First-principles data

CsYMgCl6 in P312
functional: the Bethe-Salpeter equation (on r2SCAN's bands)
S1 exciton binding energy (BSE): 2.087 eV
splitting between the lowest singlet and the lowest bright exciton: 121 meV
total oscillator strength density of the lowest-lying bright exciton: 0.45 per nm³
oscillator strength f of the lowest-energy bright exciton, maximized over light polarization: 0.7 per nm³
singlet–triplet exchange splitting of the lowest exciton: 215.0 meV

CaP2O6 in Pbca, no spin
functional: DFT-r2SCAN
ρ_calc: 2.47 g/cc
cohesive energy (E_coh): 5.56 eV per atom
measured: CaP2O6 (tetragonal): density = 2.82 g/cm³

BiO2 in C2/c, gap: HSE06, wavelength: 589, thickness: 500
functional: DFT-r2SCAN
calculated EP at the smallest direct gap: 0.10 eV

K2TeI2Cl4 in C2/m
functional: r2SCAN+rVV10
lowest zone-center optical phonon frequency: 44 cm-1
highest phonon frequency at Γ with the non-analytical term correction: 282 cm-1